First-principles data

aragonite-type LaBO3 by r²SCAN+rVV10, quasi-harmonic to first order, at constant pressure, with the electrons' part, if any → heat capacity at constant pressure at 300 K by r2SCAN 85.0 J/(mol K)
Cs2HgSnS4 (space group P2_1/c, monoclinic) by r²SCAN+rVV10, quasi-harmonic to first order, at constant pressure, with the electrons' part, if any → heat capacity at constant pressure at 300 K by r2SCAN 192.0 J/(mol K)
Bi4As3Se (space group Pm, monoclinic) by r²SCAN+rVV10, quasi-harmonic to first order, at constant pressure, with the electrons' part, if any → heat capacity at constant pressure at 300 K by r2SCAN 202.4 J/(mol K)
MgCo2O4 (space group P2/m) by r²SCAN, quasi-harmonic to first order, at constant pressure, with the electrons' part, if any → heat capacity at constant pressure at 300 K by r2SCAN 122.5 J/(mol K)
SiOS (space group I-43m, cubic) by r²SCAN, quasi-harmonic to first order, at constant pressure, with the electrons' part, if any → heat capacity at constant pressure at 300 K by r2SCAN 52.8 J/(mol K)
Zn2GeS4 (space group I-42m, tetragonal) by r²SCAN+rVV10, quasi-harmonic to first order, at constant pressure, with the electrons' part, if any → heat capacity at constant pressure at 300 K by r2SCAN 156.1 J/(mol K)
SnSe3 (space group P2_1/m, monoclinic) by r²SCAN+rVV10, quasi-harmonic to first order, at constant pressure, with the electrons' part, if any → heat capacity at constant pressure at 300 K by r2SCAN 99.2 J/(mol K)
ScCo2Sn2 (space group Pmmn, orthorhombic) by r²SCAN, quasi-harmonic to first order, at constant pressure, with the electrons' part, if any → heat capacity at constant pressure at 300 K by r2SCAN 122.0 J/(mol K)
BaSi4O9 (space group P321, trigonal) by r²SCAN, quasi-harmonic to first order, at constant pressure, with the electrons' part, if any → heat capacity at constant pressure at 300 K by r2SCAN 217 J/(mol K)
Cr4SnSe8 (space group F-43m, cubic) by r²SCAN, quasi-harmonic to first order, at constant pressure, with the electrons' part, if any → heat capacity at constant pressure at 300 K by r2SCAN 308 J/(mol K)
PtSnS (space group Pca21) by r²SCAN, quasi-harmonic to first order, at constant pressure, with the electrons' part, if any → heat capacity at constant pressure at 300 K by r2SCAN 69.9 J/(mol K)
BeGa2O4 (space group I-42d, tetragonal) by r²SCAN, quasi-harmonic to first order, at constant pressure, with the electrons' part, if any → heat capacity at constant pressure at 300 K by r2SCAN 117.6 J/(mol K)